[r2SCAN+rVV10] CdZnSb2 (P212121, orthorhombic): shear modulus = 27 GPa, Young's modulus = 68 GPa
[DFT (r2SCAN)] Tl2Si2O5 (Fm-3): shear modulus = 12 GPa, Young's modulus = 32 GPa
[DFT (r2SCAN)] Pt3In4 (R-3m, rhombohedral): shear modulus = 20.8 GPa, Young's modulus = 58.9 GPa, Poisson ratio = 0.41, density = 11.8 g/cm³, hydrostatic bulk modulus = 111 GPa, universal anisotropy index = 5.0
[DFT (r2SCAN)] ScOsB2 (Pnma, orthorhombic): shear modulus = 139 GPa, Young's modulus = 350 GPa, Poisson ratio = 0.26, density = 9.47 g/cm³, hydrostatic bulk modulus = 239 GPa, universal anisotropy index = 0.42
[DFT (r2SCAN)] MgPd8Al2 (Immm, orthorhombic): shear modulus = 47.5 GPa, Young's modulus = 129 GPa, Poisson ratio = 0.36, density = 9.31 g/cm³, hydrostatic bulk modulus = 151 GPa, universal anisotropy index = 0.59
[DFT (r2SCAN)] K2Pb2Ge2O7 (P-3, trigonal): shear modulus = 24.0 GPa, Young's modulus = 60.9 GPa, Poisson ratio = 0.27, density = 5.43 g/cm³, hydrostatic bulk modulus = 41.5 GPa, universal anisotropy index = 0.67
[DFT (r2SCAN)] FeNiSi (Pnma): shear modulus = 68 GPa, Young's modulus = 181 GPa
[DFT (r2SCAN)] Ti3C2P (P63/mmc): shear modulus = 147 GPa, Young's modulus = 359 GPa
[DFT (r2SCAN)] SrCaPb (Pnma, orthorhombic): shear modulus = 20 GPa, Young's modulus = 50 GPa
[DFT (r2SCAN)] NdNiSi2 (Cmcm, orthorhombic): shear modulus = 73.5 GPa, Young's modulus = 184 GPa, Poisson ratio = 0.25, density = 6.26 g/cm³, hydrostatic bulk modulus = 122 GPa, universal anisotropy index = 0.24
[DFT (r2SCAN)] Ag2InBS4 (I-4, tetragonal): shear modulus = 17.7 GPa, Young's modulus = 49.2 GPa, Poisson ratio = 0.39, density = 4.82 g/cm³, hydrostatic bulk modulus = 73.6 GPa, universal anisotropy index = 0.29
[DFT (r2SCAN)] ZrNbNi2Ge4 (P4mm, tetragonal): shear modulus = 92.6 GPa, Young's modulus = 230 GPa, Poisson ratio = 0.24, density = 7.93 g/cm³, hydrostatic bulk modulus = 147 GPa, universal anisotropy index = 0.37
[r2SCAN+rVV10] Mg2ZrSe4 (Cmmm): shear modulus = 32 GPa, Young's modulus = 80 GPa
[DFT (r2SCAN)] Sr3Mg2 (P4/mmm, tetragonal): shear modulus = 11.0 GPa, Young's modulus = 27.2 GPa, Poisson ratio = 0.24, density = 2.53 g/cm³, hydrostatic bulk modulus = 17.6 GPa, universal anisotropy index = 1.1
[DFT (r2SCAN)] Pd2HfAl (P63/mmc, hexagonal): shear modulus = 58.4 GPa, Young's modulus = 157 GPa, Poisson ratio = 0.34, density = 10.3 g/cm³, hydrostatic bulk modulus = 166 GPa, universal anisotropy index = 0.15
[r2SCAN+rVV10] Ag2TeSeS2 (Cc): shear modulus = 9.0 GPa, Young's modulus = 24.1 GPa, Poisson ratio = 0.34, density = 5.75 g/cm³, hydrostatic bulk modulus = 16.5 GPa, universal anisotropy index = 4.9